Computed values

According to HSE06 with spin-orbit coupling where it matters, at 300 K, AlGeSi2Te (#166) has a HSE06 electron DOS mass of 1.74 m_e. At the HSE06 with spin-orbit coupling where it matters, at 300 K level, Zn2SiO4 (Pbca) shows a HSE06 electron DOS mass of 0.38 m_e.